Simulation summary

According to HSE06, a thin (101)-oriented layer of cadmium oxide (about 10 Å thick, with Hg for the outermost Cd) has an EA of 4.5 eV.

According to HSE06, a (001)-oriented GdLuO₃ surface (Pnma) (2 O termination above O, from the bulk band edges) has a surface EA of 0.3 eV.

According to HSE06, a (112̄0)-oriented La₃AlVS₇ surface (P6₃) (La termination above LaS₂, from the bulk band edges) has a surface EA of 1.3 eV.

At the HSE06 level, a (001)-oriented NaPTeO₅ surface (P1̄) (O termination above Na, from the bulk band edges) shows a surface EA of 2.6 eV.